mBEEF gives MnY2S4 (Fd-3m) (remark: other calculations of this phase find no net moment) a magnetic moment of 5.00 μB/formula unit.
r²SCAN+rVV10 predicts that ZrPtGe (F-43m) has a magnetic moment of 0.00 μB/formula unit.
r²SCAN+D4 predicts that BiSb3F20 (C2) has a magnetic moment of 0.00 μB/formula unit.
r²SCAN gives SrTiCu (Cmcm) (remark: the magnetic order is undecided) a magnetic moment of 0.16 μB/formula unit.
r²SCAN gives Al2Fe3N3 (P-3m1) a magnetic moment of 0.00 μB/formula unit.
rVV10 predicts that MnFe4Co2Ni (I4/mmm) (remark: another spin order may be lower) has a magnetic moment of 16.79 μB/formula unit.
GGA-PBEsol predicts that CsCl-type InLa has a magnetic moment of 0.00 μB/formula unit.
r²SCAN predicts that In6Ni4Ho (I-42m) (remark: 4f moments left out) has a magnetic moment of 0.00 μB/formula unit.
r²SCAN predicts that CoAs2O6 (P-31m) (remark: not the ground state) has a magnetic moment of 3.00 μB/formula unit.
GGA-PBE predicts that LiLaSbH (P-6m2) has a magnetic moment of 0.00 μB/formula unit.
r²SCAN+rVV10 predicts that ThSb2 (I4/mmm) has a magnetic moment of 0.00 μB/formula unit.
r²SCAN gives MoBe3 (P63/mmc) a magnetic moment of 0.00 μB/formula unit.
GGA-PBEsol predicts that Fe3CoPt3Ni5 (Pmm2) (remark: another spin order may be lower) has a magnetic moment of 14.43 μB/formula unit.
r²SCAN+rVV10 gives Ta11Se2S3 (P21/m) a magnetic moment of 0.00 μB/formula unit.
r²SCAN gives Gd2ScC2I (P-3m1) (remark: the magnetic order is undecided) a magnetic moment of 0.00 μB/formula unit.
HSE gives BeP2 (C2/c) a magnetic moment of 0.00 μB/formula unit.
r²SCAN+rVV10 predicts that FeKN (P4/nmm) has a magnetic moment of 0.00 μB/formula unit.
r²SCAN gives Mn8Sr5Ba4GeO27 (R-3m) a magnetic moment of 0.00 μB/formula unit.
r²SCAN predicts that Ta2InN2 (P-3) has a magnetic moment of 0.00 μB/formula unit.
r²SCAN+rVV10 predicts that Mg5Te4Se (P3m1) has a magnetic moment of 0.00 μB/formula unit.
r²SCAN predicts that CaLi2PH (P4/mmm) has a magnetic moment of 0.00 μB/formula unit.
r²SCAN gives Sn6Mn6Ho (P6/mmm) (remark: 4f moments left out; the magnetic order is undecided) a magnetic moment of 0.00 μB/formula unit.
r²SCAN gives AgCaAs2 (Pnma) a magnetic moment of 0.00 μB/formula unit.
B1WC gives Er2CF2 (P-3m1) (remark: another spin order may be lower) a magnetic moment of 6.0 μB/formula unit.